Pd2AgZn (space group P4/mmm, no. 123); DFT (r2SCAN); formation energy -0.39 eV/atom